Simulation summary

Task: estimate the r2SCAN+rVV10 result for Tl4Br3F2 in C2/m.
Answer: worst-axis ρ0λ 282 ×10⁻¹⁶ Ω m²